Simulation summary

crystal	symmetry	method	remark	result
Lu₄Ba₃O₉	R3, rhombohedral	r²SCAN	signs depend on the cell's orientation	d11 coefficient for second-harmonic generation -1.94 pm/V; d31 coefficient for second-harmonic generation -0.06 pm/V; d22 coefficient for second-harmonic generation -0.02 pm/V; d33 coefficient for second-harmonic generation 0.02 pm/V
Pd₄Zr₃Sb₄	I4̄2m, tetragonal	r²SCAN	signs depend on the cell's orientation	d14 coefficient for second-harmonic generation -113 pm/V
Al₉Si₂O₁₉B	Cm, monoclinic	r²SCAN	signs depend on the cell's orientation	d33 coefficient for second-harmonic generation 0.17 pm/V; d32 coefficient for second-harmonic generation 0.12 pm/V; d12 coefficient for second-harmonic generation 0.12 pm/V; d11 coefficient for second-harmonic generation 0.06 pm/V; d31 coefficient for second-harmonic generation -0.02 pm/V; d13 coefficient for second-harmonic generation -0.02 pm/V
Nb3SBr7	P3m1	r²SCAN	signs depend on the cell's orientation	d33 coefficient for second-harmonic generation -152 pm/V; d31 coefficient for second-harmonic generation 18.4 pm/V; d22 coefficient for second-harmonic generation -1.04 pm/V
metanatrolite (Na2Al2Si3O10)	C2	r²SCAN	signs depend on the cell's orientation	d16 coefficient for second-harmonic generation 0.11 pm/V; d14 coefficient for second-harmonic generation -0.08 pm/V; d22 coefficient for second-harmonic generation -0.08 pm/V; d23 coefficient for second-harmonic generation -0.04 pm/V
BiTeCl	P6₃mc, hexagonal	r²SCAN	signs depend on the cell's orientation	d33 coefficient for second-harmonic generation 23.7 pm/V; d31 coefficient for second-harmonic generation 1.05 pm/V